Calculated properties

Crystal, Symmetry, Method, Result
Mo3V5, "P4/mmm, no. 123", PBEsol, unit cell volume 109.9 Å³; number of formula units Z 1
Ga6GeAs4Se5, "Imm2, no. 44", r2SCAN, unit cell volume 766.7 Å³; number of atoms in the cell 32
NbAuF6, "Fm-3m, no. 225", SevenNet-l3i5+D3(BJ) (machine-learned potential), unit cell volume (32 atoms) 682.5 Å³
Zn4Hg4SeSTe6, "P1, no. 1", Stillinger-Weber (force field), unit cell volume 465.8 Å³; number of formula units Z 1; volume per atom 29.11 Å³
InNaBr4, "P3m1, no. 156", optB88-vdW, unit cell volume 174.6 Å³; number of atoms in the cell 6
GaPdNb6, "Pm-3, no. 200", PBEsol, unit cell volume (8 atoms) 134.6 Å³
Mo4W4Nb3, "C2/m, no. 12", PET-OMat-S (machine-learned potential), unit cell volume 363.4 Å³; number of atoms in the cell 22
Be2CON2, "P63mc, no. 186", r²SCAN+rVV10, unit cell volume (12 atoms) 77.64 Å³; volume per atom 6.470 Å³